r2SCAN+U predicts that NdCr19O48 [R3] (temperature: 150) (remark: without scattering by spins) has a largest eigenvalue of κ_lat (r2SCAN+U, phonon BTE, T = 150 K) of 1.33 W/(m K), an orientation-averaged κ_ph at 150 K with all elements monoisotopic (Boltzmann transport, r2SCAN with a Hubbard U correction) of 1.23 W/(m K), a lattice thermal conductivity along the a axis at 150 K from the Boltzmann transport equation with r2SCAN+U of 1.33 W/(m K), a r2SCAN+U phonon thermal conductivity in the b direction at 150 K from the Boltzmann transport equation of 1.33 W/(m K) and a phonon thermal conductivity in the c direction at 150 K from the BTE with r2SCAN+U force constants of 1.03 W/(m K).